First-principles data

compound; theory; lattice thermal conductivity along a at 300 K by the Boltzmann equation in r2SCAN [W/(m K)]; lattice thermal conductivity along b at 300 K by the Boltzmann equation in r2SCAN [W/(m K)]; lattice thermal conductivity along c at 300 K by the Boltzmann equation in r2SCAN [W/(m K)]; free path beyond which half of the heat is carried at 300 K by the Boltzmann equation in r2SCAN [nm]; mean lattice thermal conductivity with one isotope of each element at 300 K by the Boltzmann equation in r2SCAN [W/(m K)]; share of the heat-carrying phonons' scattering that is by four-phonon collisions at 300 K by the Boltzmann equation in r2SCAN [%]
anti-bixbyite trizinc dinitride; r²SCAN; 2.93; 2.93; 2.93; 35.6; 2.96; 9.0